## Li8N2Te (I41md), substitutional vanadium impurity at the lithium site, 8b position, fractional coordinates 0, 0.15, 0.18
r2SCAN with HSE06 band edges results
zero phonon line (hole capture at charge +1): 2.05 eV
relaxation energy (hole capture at charge +1): 0.65 eV
mean phonon energy (hole capture at charge +1): 67 meV
lower bound on the Huang Rhys factor (hole capture at charge +1): 9.7
classical barrier to nonradiative capture (hole capture at charge +1): 0.76 eV
emission peak if radiative (hole capture at charge +1): 1.40 eV

## Zr2Sn3S3Se7 (Cm), nanosheet, 1L
DFT-LDA results
remark: doubtful: it includes the strain energy of another functional's geometry
formation energy: -0.70 eV/atom

## Hg2Cd3SeS4 (Imm2)
r2SCAN meta-GGA results
density: 5.97 g/cm³
energy above competing phases: 23 meV/atom
cohesive energy: 2.41 eV/atom

## CsBaSb (P63/mmc)
HSE06 hybrid DFT results
formation energy: -0.88 eV/atom

## RhCu5 (Cmmm)
DFT (PBEsol) results
lowest optical phonon at the zone centre (negative if imaginary): 146.4 cm⁻¹

## Sc2HfRh4Zn (R-3m)
r2SCAN meta-GGA results
states at the Fermi level: 0.23 per eV per atom

## Sr3BiN(110)/NdAlO3(11-20) interface
r2SCAN+rVV10 results
work of separation: 0.83 J/m²
shortest distance across: 2.46 Å
interface dipole: -0.74 eV

## ZnMnIrO6 (P-31c), 193Ir Mössbauer spectrum
r2SCAN meta-GGA results
isomer shift against Ir metal (Ir): 0.74 mm/s

## Y9In3N2 (P-3m1)
r2SCAN meta-GGA results
density: 5.71 g/cm³
energy above competing phases: 41 meV/atom
cohesive energy: 4.75 eV/atom
states at Fermi level: 0.63 per eV per atom

## CuAlSe2(110) on AlInP2(100) [zincblende (110)]
r2SCAN+rVV10 results
remark: not checked against measurements
valence offset (film less substrate): 0.29 eV
conduction offset (film less substrate): 0.01 eV

## Sr2Sb2O2S3 (C2/m), (001)-plane biaxial strain: +2.4%
DFT (PBEsol) results
lowest optical phonon at the zone centre (negative if imaginary): -63.04 cm⁻¹

## SrCaS2 (R-3m), holes
r2SCAN + SOC results
Seebeck coefficient at 600 K (doping 1e+18 per cm³): 652 μV/K
Seebeck coefficient at 600 K (doping 1e+19 per cm³): 455 μV/K
Seebeck coefficient at 600 K (doping 1e+20 per cm³): 266 μV/K
Seebeck coefficient at 600 K (doping 1e+21 per cm³): 115 μV/K